Calculated properties

r2SCAN+rVV10 run on CaLiGe2 [Pnma, #62] finished: magnetic moment = 0.00 μB/formula unit
r2SCAN+rVV10 run on Cu18Zn2O15 [I-4] finished: magnetic moment = 0.00 μB/formula unit
DFT (r2SCAN) run on Np2LiK3O6 [C2/m, #12] finished: magnetic moment = 0.00 μB/formula unit
DFT (r2SCAN) run on GaPd2Ge [P21, #4] finished: magnetic moment = 0.00 μB/formula unit
DFT (PBEsol) run on Bi2Co3S2 [C2/m, #12] (remark: other calculations of this phase find no net moment) finished: magnetic moment = 0.72 μB/formula unit
DFT (r2SCAN) run on TeSe2 [C2] finished: magnetic moment = 0.00 μB/formula unit
r2SCAN+rVV10 run on Hf2CeO6 [Pmmn, #59] finished: magnetic moment = 0.00 μB/formula unit
DFT (r2SCAN) run on ZnIr3 [Imm2, #44] finished: magnetic moment = 0.00 μB/formula unit
DFT (PBEsol) run on MnBSbO [Pmc21, #26] finished: magnetic moment = 0.00 μB/formula unit
hybrid DFT (HSE06) run on TlSbS2 [Cm, #8] finished: magnetic moment = 0.00 μB/formula unit
HSE12s run on NiCoFe2Mn [Fmm2, #42] (remark: another spin order may be lower) finished: magnetic moment = 12.42 μB/formula unit
hybrid DFT (HSE06) run on PtCo3Fe [P21/m, #11] finished: magnetic moment = 9.54 μB/formula unit